DFT results

Q: What does DFT (PBEsol) give for VO$_3$ (P6$_3$22, #182)?
A: The unit-cell volume (Z = 2) is 89.91 Å³.

Q: What does PET-OMat-S (machine-learned potential) give for cristobalite-type PNO (I2$_1$2$_1$2$_1$, #24)?
A: The unit cell volume is 155.6 Å³, the number of atoms in the cell is 12 and the volume per atom is 12.96 Å³.

Task: estimate the DFT (PBEsol) result for SiC (P4122).
Answer: unit-cell volume 87.24 Å³, number of atoms in the cell 8 and volume per atom 10.90 Å³

Task: estimate the DFT (r2SCAN) result for SnNi$_5$As$_2$ (I4/mmm, #139).
Answer: cell volume V (Z = 2) 211.2 Å³

Q: What does DFT (r2SCAN) give for AgMg$_2$Ca (Cmcm, #63)?
A: The volume of the conventional unit cell (Z = 4) is 394.9 Å³ and the volume per atom is 24.68 Å³.

Q: What does PET-OMat-S (machine-learned potential) give for MgSc2Pd3 (P4/mmm)?
A: The volume of the conventional unit cell (Z = 1) is 105.7 Å³ and the volume per atom is 17.62 Å³.

Task: estimate the PBE+D3(BJ) result for trigonal IrTe$_2$.
Answer: unit cell volume 71.06 Å³, number of atoms in the cell 3 and volume per atom 23.69 Å³

Task: estimate the PET-OMat-S+D3(BJ) (machine-learned potential) result for Ga4Se3S (Cm).
Answer: cell volume 379.3 Å³ and number of formula units Z 2

Task: estimate the DFT (r2SCAN) result for GaPd$_5$Sc (P4/mmm, #123).
Answer: cell volume V (7 atoms) 112.0 Å³

Q: What does DFT (PBEsol) give for Nb$_2$LiNaO$_6$ (R3, #146)?
A: The unit cell volume (hexagonal axes) is 340.2 Å³ and the number of formula units Z is 3.

Q: What does PET-OMAD-S (machine-learned potential) give for Ga$_3$In$_3$P$_5$As (P1, #1)?
A: The conventional cell volume is 276.8 Å³ and the number of atoms in the cell is 12.

Task: estimate the DFT (r2SCAN) result for β-AlH$_3$.
Answer: conventional cell volume 729.2 Å³, number of atoms in the cell 64 and volume per atom 11.39 Å³

Q: What does DFT (r2SCAN) give for Ir$_5$Co (Cmmm, #65)?
A: The unit cell volume (12 atoms) is 165.2 Å³.

Task: estimate the hybrid DFT (HSE06) result for NbThN$_3$ (Pnma, #62).
Answer: cell volume (Z = 4) 258.8 Å³ and volume per atom 12.94 Å³

Task: estimate the hybrid DFT (HSE06) result for Cu3Si (Pmm2).
Answer: unit cell volume (4 atoms) 48.41 Å³

Task: estimate the DFT (r2SCAN) result for ZnH$_2$C$_4$O$_4$ (C2/c, #15).
Answer: conventional cell volume (Z = 4) 479.6 Å³

Q: What does DFT (r2SCAN) give for Ta$_{15}$Sr$_2$O$_{32}$ (R$\bar{3}$, #148)?
A: The unit cell volume (hexagonal axes) is 1845 Å³ and the number of atoms in the cell is 147.

Q: What does DFT (PBEsol) give for SrTi2Pt2 (I4/mmm)?
A: The volume of the unit cell (10 atoms) is 204.2 Å³.

Q: What does DFT (PBEsol) give for CaRbCsBrI$_3$ (Imm2, #44)?
A: The unit cell volume (Z = 2) is 630.9 Å³.

Task: estimate the DFT (PBE) result for MoVTa$_2$P$_4$ (Pm, #6).
Answer: unit cell volume 121.8 Å³ and number of formula units Z 1

Q: What does r²SCAN+U give for TiInF$_4$ (Pnma, #62)?
A: The volume of the unit cell is 781.9 Å³, the number of atoms in the cell is 48 and the volume per atom is 16.29 Å³.

Task: estimate the MACE-MPA-0 (machine-learned potential) result for InLa$_2$ScO$_6$ (R3, #146).
Answer: volume of the conventional unit cell (hexagonal axes, 30 atoms) 427.9 Å³ and volume per atom 14.26 Å³

Q: What does DFT (r2SCAN) give for SnGa$_{14}$MnAs$_{16}$ (I$\bar{4}$2m, #121)?
A: The unit cell volume (Z = 2) is 1486 Å³ and the volume per atom is 23.22 Å³.

Q: What does GFN1-xTB (tight binding) give for zinc-blende BAs?
A: The unit cell volume is 104.5 Å³ and the number of atoms in the cell is 8.